DFT results

formula	space group	method	result
HfGeO4	Cmmm, No. 65	PBEsol	conventional cell volume 132.6 Å³; number of atoms in the cell 12; volume per atom 11.05 Å³
Mg3Rh2Cd3	R3m, No. 160	r²SCAN	cell volume V (hexagonal axes, 24 atoms) 415.2 Å³; volume per atom 17.30 Å³
MgCo3Zn2	R3m	r²SCAN	conventional cell volume (hexagonal axes) 238.0 Å³; number of atoms in the cell 18; volume per atom 13.22 Å³
CaZn2P2	P-3m1, No. 164	r²SCAN	unit-cell volume (5 atoms) 95.00 Å³
CaCu	Cmcm, No. 63	r²SCAN	cell volume V (Z = 4) 188.5 Å³
ThGe2	Cmcm, No. 63	r²SCAN	unit cell volume (Z = 4) 283.0 Å³
Cu4ScInAl2Se8	Amm2, No. 38	PBEsol	cell volume (32 atoms) 721.4 Å³
Pd2RhTe6	P-31m, No. 162	r2SCAN+rVV10	unit cell volume (Z = 1) 218.8 Å³
Au3In2Ga	Cmcm, No. 63	r²SCAN	volume of the unit cell (Z = 4) 481.9 Å³
CuRuO4	Cmmm, No. 65	r²SCAN	unit cell volume 120.7 Å³; number of atoms in the cell 12
Na4SrFe3(PO4)4	Pm	r2SCAN+U	volume of the unit cell 329.6 Å³; number of atoms in the cell 28
DyTmAg2Te4	Cmm2, No. 35	r2SCAN+rVV10	unit cell volume (Z = 2) 458.9 Å³
Ba3LaO4	Pmn21, No. 31	PBEsol	volume of the unit cell 373.7 Å³; number of atoms in the cell 16; volume per atom 23.36 Å³
HfTi3Ge2	I4mm, No. 107	optB88-vdW	unit cell volume 206.0 Å³; number of formula units Z 2
FeCo2Sn4	I4/mmm	MACE-MPA-0 (machine-learned potential)	volume of the unit cell (Z = 2) 247.5 Å³
Nb2FeRh9	P4/mmm	r²SCAN	volume of the conventional unit cell 169.8 Å³; number of formula units Z 1